| formula | space group | method | result |
|---|---|---|---|
| CrB-type LaGa | Cmcm | PBE | volume of the unit cell 224.3 Å³; number of formula units Z 4; volume per atom 28.04 Å³ |
| tetragonal Th2Pd intermetallic | I4/mcm | r2SCAN | conventional cell volume (Z = 4) 319.6 Å³; volume per atom 26.63 Å³ |
| monoclinic B6AsSb5 | Cm | MACE-MPA-0 (machine-learned potential) | unit cell volume (Z = 2) 427.3 Å³ |
| orthorhombic Sr2Si5N8 | Pmn21 | PBEsol | unit cell volume (30 atoms) 363.9 Å³ |
| cubic ZnPt intermetallic | P213 | TPSS | unit cell volume (Z = 4) 116.0 Å³; volume per atom 14.50 Å³ |
| Ta3Pb | Pm-3n | PET-OMAD-S (machine-learned potential) | volume of the conventional unit cell (8 atoms) 149.2 Å³ |
| RbNa2Fe2F7 | I4/mmm | PBE+U | cell volume V (24 atoms) 355.0 Å³ |
| cubic CaH2 (calcium hydride) | Fm-3m | PBEsol | volume of the conventional unit cell 154.7 Å³; number of formula units Z 4; volume per atom 12.89 Å³ |
| cubic lutetium nickel silicide Lu3Ni6Si2 | Im-3m | r2SCAN | cell volume V (Z = 4) 634.0 Å³ |
| B2 LuHg | - | MACE-MPA-0 (machine-learned potential) | unit-cell volume 48.50 Å³; number of formula units Z 1; volume per atom 24.25 Å³ |
| orthorhombic BiSbSe4 | Cmcm | PET-OMat-S (machine-learned potential) | unit-cell volume (Z = 4) 885.6 Å³ |
| orthorhombic RhAl3 intermetallic | Pnma | optPBE-vdW | unit-cell volume (Z = 4) 257.9 Å³ |